Simulation summary

| Formula | Symmetry | Theory | Fermi-level DOS projected onto Pd 4d orbitals (per eV per Pd atom) | Fermi-level DOS projected onto Ta 5d orbitals (per eV per Ta atom) | Fermi-level DOS projected onto S 3p orbitals (per eV per S atom) |
|---|---|---|---|---|---|
| Rb₂TaPd₃S₆ | Fmmm | r2SCAN | 0.53 | 0.58 | 0.42 |